With DFT-r2SCAN, we obtain for orthorhombic Ca3Ga8Ni3 (No. 71) an unscreened Drude plasma energy of 3.68 eV, an unscreened plasma energy (minimum over polarisation directions) of 3.06 eV, a position of the lowest plasmon resonance of 14.00 eV, a LSPR quality factor −ε′/ε″ (λ = 633 nm) of 0.14, a solar absorptance αs (opaque) of 41 % and a visible transmittance T_vis at a film thickness of 10 nm of 24 %.
Calculations on tetragonal CH10BN3 (No. 141) with DFT-HSE06 yield a calculated smallest valence-to-conduction band separation at the same k-point of 6.85 eV and a bandgap calculated with spin–orbit coupling (SOC) of 6.81 eV.
With DFT-r2SCAN, we obtain for monoclinic O5STi (No. 15) an aa component of the lattice thermal conductivity tensor at room temperature (BTE with r2SCAN force constants) of 2.79 W/mK, a κL along b at room temperature (r2SCAN, phonon BTE) of 2.01 W/mK, a phonon thermal conductivity along the c axis at room temperature from r2SCAN Boltzmann transport calculations of 2.92 W/mK, a phonon MFP at 50% of cumulative κL at room temperature from the Boltzmann transport equation with r2SCAN of 6.2 nm, a κL (avg., isotopically pure, 300 K, r2SCAN-BTE) of 2.58 W/mK and a 4-phonon to total scattering rate ratio for heat-carrying modes (phonon BTE, r2SCAN, 300 K) of 23.8 %.
With r2SCAN+rVV10, we obtain for rhombohedral AsLaSY (No. 160) a ΔEf of -2.13 eV atom⁻¹.
With DFT-r2SCAN, we obtain for La2SiO5 (P21/c) a high-frequency dielectric constant of 3.62, an ionic contribution to the dielectric constant of 11.1, a real part of the refractive index of 1.90, a Δn of 0.037, a below-bandgap Fresnel reflectance of 0.097 and a clamped-ion polarisability of 13.1 Å³ per formula unit. Experimentally, La2SiO5 (P21/c) has a refractive index of 1.875 (at 589 nm, greatest principal value).
Calculations on SrYPt2Zn2 (P-3m1) with DFT-r2SCAN yield a principal EFG component Vzz at the Zn site of 9.09 ×10²¹ V/m², a zinc electric field gradient (EFG) asymmetry parameter of 0.00, a size of the Zn NMR quadrupolar coupling CQ of 26.8 MHz and a frequency of the uppermost Zn NQR line of 8.05 MHz.
Calculations on monoclinic BaCmCl5 (No. 15) with r2SCAN+rVV10 yield an electron density-of-states effective mass of 17 m_0, a conduction band effective density of states Nc at room temperature of 1.8e+21 cm^-3, an energy separation to the next conduction band of the same spin of 0.00 eV, an energy distance to the bottom of the conduction band of opposite spin of 0.77 eV, a hole effective mass of 1.6 m_0 and a density of states effective mass of holes of 1.1 m_0.
Calculations on triclinic InO6V2 (No. 2) with r2SCAN+U yield an elastic tensor component C45 of 0.5 GPa, an elastic tensor component C46 of 1.1 GPa and an elastic tensor component C56 of -4.7 GPa.
Calculations on monoclinic AlCdCuTe3 (No. 8) with DFT-r2SCAN yield an atomic volume of 29.8 Å³/atom.
Calculations on monoclinic Ag2CuIn2 (No. 12) ((010) in-plane biaxial strain of +1.5%) with DFT-r2SCAN yield an atomic volume of 19.0 Å³/atom.
With HSE06 + spin-orbit coupling, we obtain for hole transport in monoclinic AlN3SiSr (No. 4) a Seebeck coefficient α for a doping density of 1e+18/cm³ at room temperature of 522 μV K⁻¹, a Seebeck coefficient α for a doping density of 1e+19/cm³ at room temperature of 325 μV K⁻¹, a Seebeck coefficient α for a doping density of 1e+20/cm³ at room temperature of 143 μV K⁻¹ and a Seebeck coefficient α for a doping density of 1e+21/cm³ at room temperature of 45 μV K⁻¹.
Calculations on Sc3Zr3TiN8 (R-3m) with DFT-r2SCAN yield a shear modulus G of 161 GPa, a modulus of elasticity of 388 GPa, a Poisson's ratio of 0.20, a ρ of 5.23 g/cm3, a modulus of hydrostatic compression of 218 GPa and a universal anisotropy of 0.02.
Calculations on tetragonal In4IrPd2 (No. 139) with DFT-r2SCAN yield a per-atom electron population of the occupied In(5p) states of 2.0 and an indium 5p band centre (filled states only, Fermi level at zero) of -3.96 eV.
Calculations on tetragonal In2Pt9Sb (No. 123) with DFT-r2SCAN yield an elastic tensor component C11 of 286 GPa, an elastic tensor component C12 of 184 GPa, an elastic tensor component C13 of 183 GPa, an elastic tensor component C33 of 284 GPa, an elastic tensor component C44 of 76.2 GPa and an elastic tensor component C66 of 72.5 GPa.
Calculations on cubic GeSbV6 (No. 200) with DFT-r2SCAN yield a wavelength at the reflectance minimum of 440 nm and a minimum reflectance of the dip of 57 %.
Calculations on orthorhombic Hf23N12Zn (No. 25) with DFT-r2SCAN yield an atomic volume of 15.3 Å³/atom.